triclinic Pd4GaSn2 [P1, no. 1] was studied in DFT-r2SCAN, where its convex hull distance ΔE_hull equals 86 meV/atom, its E_coh equals 4.16 eV per atom, its electronic density of states at the Fermi level N(E_F) equals 0.29 per eV per atom, its unenhanced Sommerfeld coefficient γ equals 4.83 mJ/(mol K²), its crystallographic density D_x equals 10.09 g/cm3 and its formation enthalpy with spin-orbit coupling equals -0.472 eV per atom.

VFe5 [P4/mmm] was studied in DFT-r2SCAN, where its convex hull distance ΔE_hull equals 25 meV/atom, its E_coh equals 4.73 eV per atom, its electronic density of states at the Fermi level N(E_F) equals 0.50 per eV per atom, its unenhanced Sommerfeld coefficient γ equals 7.08 mJ/(mol K²) and its crystallographic density D_x equals 7.65 g/cm3.

orthorhombic Mo2NiRh [Pmmn, no. 59] was studied in DFT-r2SCAN, where its convex hull distance ΔE_hull equals 24 meV/atom, its E_coh equals 5.43 eV per atom, its electronic density of states at the Fermi level N(E_F) equals 0.62 per eV per atom, its unenhanced Sommerfeld coefficient γ equals 5.88 mJ/(mol K²) and its crystallographic density D_x equals 10.71 g/cm3.

tetragonal Pd2SbO6 [P42/mnm, no. 136] was studied in DFT-r2SCAN, where its convex hull distance ΔE_hull equals 0.0 meV/atom, its E_coh equals 3.95 eV per atom, its electronic density of states at the Fermi level N(E_F) equals 0.20 per eV per atom, its unenhanced Sommerfeld coefficient γ equals 4.32 mJ/(mol K²), its crystallographic density D_x equals 7.07 g/cm3 and its formation enthalpy with spin-orbit coupling equals -0.866 eV per atom.